Crystal  Space group  Functional  Magnetic moment [μB per formula unit]
Ta₇BiP  Pmmn, No. 59  r2SCAN+rVV10  0.00